Simulation summary

r2SCAN predicts that monoclinic NaLiThTeO6 (P21, No. 4) has a magnetic moment per atom of 0.00 Bohr magnetons per atom.
r2SCAN+rVV10 gives tetragonal Tl2Cd3Se4 (P42/nnm, No. 134) a magnetic moment per atom of 0.00 Bohr magnetons per atom.
r2SCAN predicts that hexagonal ordered Rb0.25K0.25Na0.5Te (P-6m2, No. 187) has a magnetic moment per atom of 0.00 Bohr magnetons per atom.
r2SCAN gives tetragonal ThFeP2 (P4/nmm, No. 129) a magnetic moment per atom of 0.00 Bohr magnetons per atom.
r2SCAN gives trigonal NaCaCu2As2 (P-3m1, No. 164) a magnetic moment per atom of 0.00 Bohr magnetons per atom.
HSE06 predicts that monoclinic TaO(PO4) (Cc, No. 9) has a magnetic moment per atom of 0.00 Bohr magnetons per atom.
PBE gives TiNbC2 (R-3m) a magnetic moment per atom of 0.00 Bohr magnetons per atom.
r2SCAN+rVV10 predicts that BaTiSe3 (P63/mmc) has a magnetic moment per atom of 0.00 Bohr magnetons per atom.